Crystal	Space group	Case	Method	Remark	Result
BaWNF5	P21	-	HSE06 hybrid DFT	without LO-TO splitting	maximum zone-center phonon frequency (no LO-TO splitting) 1056 cm⁻¹
K2NaYF6	Fm-3m	electrons	HSE06+SOC	-	thermoelectric power at 300 K and a carrier density of 1e+18 cm⁻³ -419 μV/K; thermoelectric power at 300 K and a carrier density of 1e+19 cm⁻³ -227 μV/K; thermoelectric power at 300 K and a carrier density of 1e+20 cm⁻³ -76 μV/K
C16H39NaO6Si3	R3	-	r2SCAN+rVV10	-	Pugh's ductility index (B/G) 1.81; speed of longitudinal sound waves 3.34 km s⁻¹; vt 1.89 km s⁻¹; average speed of sound 2.10 km s⁻¹; θD 304 K; κ_min 0.94 W/(m K)
C6H18CoHgN4Sb2Se5	P-1	-	r2SCAN+rVV10	-	EFG tensor eigenvalue Vzz for Co -4.92 ×10²¹ V/m²; cobalt electric field gradient (EFG) asymmetry parameter 0.24; Co NQCC (absolute value) 50.0 MHz; highest Co NQR frequency 10.7 MHz
V3GaN	Pm-3m	-	r2SCAN meta-GGA	-	real part ε1 of the complex permittivity for 633 nm light 6.8; ε2 at 633 nm 22
Bi2MgO4	P42/mbc	-	HSE06 hybrid DFT	-	high-frequency dielectric constant 4.38; optical refractive index 2.09; double refraction 0.026; R (below Eg) 0.125; electronic part of the polarisability (αel) 14.3 Å³ per formula unit
Hf2CBi2	R-3m	-	r2SCAN+rVV10	-	Fermi-level DOS projected onto Hf 5d orbitals (per eV per Hf atom) 0.41; Fermi-level DOS projected onto C 2p orbitals (per eV per C atom) 0.064; Fermi-level DOS projected onto Bi 6s orbitals (per eV per Bi atom) 0.019; Fermi-level DOS projected onto Bi 6p orbitals (per eV per Bi atom) 0.30
Ca2Ir2ZnGa3	Cm	-	r2SCAN meta-GGA	-	stiffness matrix element C44 50.2 GPa; stiffness matrix element C55 32.4 GPa; stiffness matrix element C66 24.5 GPa; stiffness matrix element C15 -2.8 GPa; stiffness matrix element C25 4.2 GPa; stiffness matrix element C35 3.4 GPa
Gd3In3Si	Imm2	-	PET-OMat-S (machine-learned potential)	-	atomic volume 26.7 Å^3/atom
Cs4IO5	I4	-	r2SCAN+rVV10	-	Js 0.051 T
Y2Mn2Si2C	C2/m	-	r2SCAN meta-GGA	-	stiffness matrix element C44 99.2 GPa; stiffness matrix element C55 77.9 GPa; stiffness matrix element C66 73.3 GPa; stiffness matrix element C15 13.8 GPa; stiffness matrix element C25 3.4 GPa; stiffness matrix element C35 -16.0 GPa
CuTe2	R-3m	-	r2SCAN+D4	-	density ρ 6.93 g/cm^3; energy above the convex hull of competing phases 98 meV atom⁻¹; D(EF) 0.11 per eV per atom
MgGa2S4	R-3m	-	r2SCAN+rVV10	-	effective mass of holes in the a–b plane 1.7 m₀
Ca2YSn9	P4/mmm	-	r2SCAN meta-GGA	-	DOS at the Fermi level (SOC included) 0.39 per eV per atom
Zr2NiRuBi2	I-42d	at 600 kelvin	r2SCAN meta-GGA	-	percentage ratio of third-order to harmonic forces under classical thermal sampling 19; 100 × τ_4ph⁻¹/τ_total⁻¹ for heat-carrying modes 7; percentage of lattice thermal conductivity from wave-like tunnelling 6
RaSr2MgSi2O8	P-3m1	-	r2SCAN shifted to the HSE06 gap	-	threshold energy for direct absorption of 1 per micrometer 6.75 eV; calculated absorption onset energy minus bandgap 0.34 eV; threshold energy for direct absorption of 10 per micrometer 7.51 eV; α at 589 nm (direct transitions only) 0.00 per μm; ideal solar cell efficiency for a 0.5 μm thick absorber with direct absorption only 0.0 %
Au (111) deposited on C49-structured TiSi2 (010)	-	-	r2SCAN+rVV10	-	separation work 2.57 J/m2; work of adhesion Wad (at most 2γ_metal) 2.45 J/m2; Young's contact angle 0 degrees; interfacial distance 2.00 Å
Sc2Pd3Pt	R-3m	-	DFT-LDA	-	density of electronic states g(E) within roughly 0.2 eV on either side of the Fermi level 0.735 states/eV per atom
Sr2P2S6	P21/c	v_S, Wyckoff 4e, x = 0.36, y = 0.5, z = 0.26	HSE06 hybrid DFT	-	(2+/+) defect level above the top of the valence band 0.31 eV; (2+/+) defect level below the bottom of the conduction band 3.96 eV; (+/0) defect level above the top of the valence band 0.70 eV; (+/0) defect level below the bottom of the conduction band 3.58 eV
K4YNp3O12	Im-3m	-	r2SCAN meta-GGA	-	electron DOS effective mass 4.7 m₀; Nc at 300 K 2.6e+20 cm^-3; energy difference from the first conduction band to the next with the same spin 0.00 eV; hole effective mass 7.9 m₀; effective hole mass for density of states calculations 5.7 m₀; VB effective density of states at 300 K 3.4e+20 cm^-3
Ti2VMo2	R-3m	-	HSE06 hybrid DFT	doubtful: it includes the strain energy of another functional's geometry	ΔHf -0.04 eV/atom
Cr2IrPt	Pmm2	Ir-193 Mossbauer data	r2SCAN meta-GGA	-	δ(Ir) relative to metallic Ir 0.90 mm/s
Hg(OH)F	P212121	-	r2SCAN meta-GGA	-	√⟨u_a²⟩ of H at 298 K 0.149 Å; rms displacement of H along the b axis at 298 K 0.182 Å; rms displacement of H along c at 298 K 0.169 Å; √⟨u_a²⟩ of F at 298 K 0.129 Å; rms displacement of F along the b axis at 298 K 0.165 Å; rms displacement of F along c at 298 K 0.156 Å
Ba3O2	P4/nmm	-	r2SCAN+rVV10	-	ΔHf -2.20 eV/atom